Ba4Se3S in No. 166 by r2SCAN+rVV10 → effective mass of electrons 0.43 m_e
La3NSe3 in No. 62 by r2SCAN+rVV10 → effective mass of electrons 0.59 m_e
Na3CaEu2BiSb2 in No. 38 by r2SCAN+rVV10 → effective mass of electrons 0.26 m_e
Ti4Ni4In2BiSb in I-4 by r²SCAN (remark: doubtful) → effective mass of electrons 0.79 m_e
Cu2ZnGaSi2P3S3 in P31 by HSE06 with spin-orbit coupling where it matters, over all directions → effective mass of electrons 0.34 m_e
Rb2AgBiCl6 in No. 225 by r²SCAN → effective mass of electrons 0.38 m_e
TlCe(CO3)2 in C2/c by r2SCAN+U → effective mass of electrons 38.00 m_e
C10H16N6O6 in No. 14 by r2SCAN+rVV10 → effective mass of electrons 15.00 m_e
Tb3NS3 in Pnma by r²SCAN → effective mass of electrons 0.52 m_e
Zn3GeTe2F6 in No. 5 by r²SCAN → effective mass of electrons 0.22 m_e
BaNiF6 in No. 166, under biaxial strain of +3% in the (0001) plane by r2SCAN-L (remark: doubtful) → effective mass of electrons 2.38 m_e
Rb2Sn2PSb in No. 156 by GGA-PBEsol → effective mass of electrons 0.61 m_e
Pb4Zr2Sb2O13 in Imm2 by r²SCAN → effective mass of electrons 0.38 m_e
Rb2AgPS4 in P-1 by r2SCAN+rVV10 → effective mass of electrons 1.00 m_e
Mg3Cd3S4Se2 in No. 156, under biaxial strain of -3% in the (0001) plane by GGA-PBEsol → effective mass of electrons 0.17 m_e
KGaGeSe3S in P1 by HSE → effective mass of electrons 0.41 m_e
Y2PdO4 in No. 61 by r²SCAN → effective mass of electrons 2.00 m_e
Rb2CaCdBr6 in No. 14 by r2SCAN+rVV10 → effective mass of electrons 0.48 m_e
TlGa4AlP6 in No. 156 by r2SCAN+SOC → effective mass of electrons 0.28 m_e
GaAlSb2 in P3m1 by HSE → effective mass of electrons 0.11 m_e
Cu2Mn3Ti(PO4)6 in No. 1 by r2SCAN+U → effective mass of electrons 4.80 m_e
Sr3Sb2Te2S4 in No. 166 by r2SCAN+rVV10 → effective mass of electrons 0.26 m_e
C6H18N2O10Te2V2 in No. 14 by r2SCAN+U+rVV10 → effective mass of electrons 13.00 m_e
Sc4Ti3O12 in P1 by r²SCAN → effective mass of electrons 4.50 m_e
Cs2NpBr6 in Fm-3m by r2SCAN+rVV10 → effective mass of electrons 7.80 m_e
Mg2Zn3Te2O3 in No. 1 by r²SCAN → effective mass of electrons 0.17 m_e
Li2AgIBr2 in No. 36 by r2SCAN+rVV10 → effective mass of electrons 0.38 m_e
RbKCa2Sb2 in No. 99 by GGA-PBEsol → effective mass of electrons 0.64 m_e
Ag2O3 in No. 43, under biaxial strain of +2% in the (100) plane by r²SCAN → effective mass of electrons 0.86 m_e
CsLi2VO4 in No. 121 by MS2 → effective mass of electrons 3.14 m_e
Rb3Sc(AsO4)2 in P-3m1 by r²SCAN → effective mass of electrons 0.67 m_e
LiCdScCl6 in P-31c by r²SCAN → effective mass of electrons 7.60 m_e